{"compound": "monoclinic C₁₇H₂₀O", "space_group": "Cc", "method": "r2SCAN+rVV10", "bulk over shear modulus": 2.04, "longitudinal sound speed [km/s]": 3.81, "transverse sound speed [km/s]": 2.07, "mean sound speed [km/s]": 2.31, "Debye temperature [K]": 339, "minimum lattice thermal conductivity [W/(m K)]": 1.1}
{"compound": "triclinic C₂₀H₂₆O₁₆Zn₂", "space_group": "P-1", "system": "conduction electrons", "method": "HSE06 with spin–orbit coupling", "Seebeck coefficient at 900 K (doping 1e+18 per cm³) [μV/K]": -702, "Seebeck coefficient at 900 K (doping 1e+19 per cm³) [μV/K]": -504, "Seebeck coefficient at 900 K (doping 1e+20 per cm³) [μV/K]": -304, "Seebeck coefficient at 900 K (doping 1e+21 per cm³) [μV/K]": -84}
{"compound": "orthorhombic SrCO₃ (110)", "space_group": "Ama2", "system": "10.7 Å film", "method": "HISS", "remark": "doubtful: it includes the strain energy of another functional's geometry", "surface energy [J/m²]": 0.33}
{"compound": "BaGa2Ge2O8", "space_group": "C2/c", "method": "r2SCAN", "electron effective mass [electron masses]": 0.42}
{"compound": "kyanite (Al₂SiO₅)", "space_group": "P-1", "system": "N_O, site 2i at 0.26 0.5 0.72, in the growth that favours it most", "method": "r2SCAN with HSE06 band edges", "formation energy with Fermi level in mid gap [eV]": 1.77}
{"compound": "trigonal InZn₂Pd₂Ti", "space_group": "P-3m1", "method": "r2SCAN", "field gradient Vzz (Ti) [×10²¹ V/m²]": -3.47, "field gradient's asymmetry (Ti)": 0.03, "quadrupole coupling size (Ti) [MHz]": 20.7, "highest NQR line (Ti) [MHz]": 4.44, "field gradient Vzz (Pd) [×10²¹ V/m²]": 4.84, "field gradient's asymmetry (Pd)": 0.02}
{"compound": "monoclinic In₂Se₅", "space_group": "Cc", "method": "r2SCAN+rVV10", "shear modulus [GPa]": 10.0, "Young's modulus [GPa]": 25.9, "Poisson ratio": 0.29, "density [g/cm³]": 5.35, "hydrostatic bulk modulus [GPa]": 20.4, "universal anisotropy index": 0.80}
{"compound": "monoclinic Ni₂FeSe₄", "space_group": "C2/m", "method": "SevenNet-0 (machine-learned potential)", "lowest optical phonon at the zone centre (negative if imaginary) [cm⁻¹]": 57.98}
{"compound": "orthorhombic PtMn₂BiO₈", "space_group": "Cmmm", "method": "r2SCAN+U", "bulk modulus [GPa]": 206}
{"compound": "hexagonal PtIr₂Mg₃Y₃", "space_group": "P-62m", "method": "r2SCAN", "shear modulus [GPa]": 35.9, "Young's modulus [GPa]": 95.7, "Poisson ratio": 0.33, "density [g/cm³]": 8.21, "hydrostatic bulk modulus [GPa]": 96.5, "universal anisotropy index": 0.31}
{"compound": "orthorhombic SnCu₅Th", "space_group": "Pnma", "method": "r2SCAN", "calculated band gap [eV]": 0.00}
{"compound": "3R-MoSSe", "method": "r2SCAN+D3(BJ)", "volume [Å³ per atom]": 19.1}
{"compound": "Sm3MnAlS7", "space_group": "P63", "method": "r2SCAN", "distance to the next valence band of its spin [eV]": 0.00}
{"compound": "tetragonal ordered In₀.₈Al₀.₂As", "space_group": "I-4m2", "system": "on the lattice of In4AlP5", "method": "r2SCAN", "mean distance to the nearest neighbour [Å]": 2.503, "mean distance from the As site to its 4 nearest neighbours [Å]": 2.519}
{"compound": "monoclinic U₂Tl₃NaS₆", "space_group": "C2/m", "method": "r2SCAN+rVV10", "magnetisation [T]": 0.15, "spin polarisation at Fermi level [%]": 100}
{"compound": "monoclinic GaCo₄Fe", "space_group": "C2/m", "method": "r2SCAN", "field gradient Vzz (Fe) [×10²¹ V/m²]": 2.18, "field gradient's asymmetry (Fe)": 0.35, "field gradient Vzz (Ga) [×10²¹ V/m²]": 3.05, "field gradient's asymmetry (Ga)": 0.32, "quadrupole coupling size (Ga) [MHz]": 12.6, "highest NQR line (Ga) [MHz]": 6.42}